Simulation summary

crystal & space group & method & remark & total magnetic moment [μB/formula unit] \\
\hline
TlMn3O6 & C2/m & r2SCAN+rVV10 & - & 0.00 \\
cubic Ba2LaIrO6 & Fm-3m & LAK & - & 2.0 \\
orthorhombic Ca3Sc2Mn17Ge8 & Amm2 & GGA-PBE & another spin order may be lower & 29.07 \\
tetragonal CuGaHfS4 & P4122 & r²SCAN & - & 0.00 \\
MgCo3O4 & P3m1 & GGA-PBEsol & not the ground state & 8.64 \\
monoclinic Sr2AuP & P21/m & r2SCAN+rVV10 & - & 0.00 \\
orthorhombic LiDyTi2O6 & Pmn21 & r²SCAN & 4f moments left out & 0.00 \\
monoclinic Tl2PbBr4 & Cc & r2SCAN+rVV10 & - & 0.00 \\